orthorhombic BaSi₂ in Pnma, No. 62 was studied in r2SCAN+SOC (remark: The undoped crystal's own electrons and holes change the coefficient by 10 μV/K or more up to 10¹⁸ per cm³ at 900 K, and the second set's often at heavier doping and lower temperature too. Those values hang on the gap, and on giving electrons and holes the same relaxation time. r2SCAN usually makes a gap too narrow. HSE06 gives these bands a gap of 1.28 eV), where its thermopower of the undoped material at 600 K assuming DOS-proportional scattering equals 207 uV/K and its thermopower of the undoped material at 900 K assuming DOS-proportional scattering equals 105 uV/K.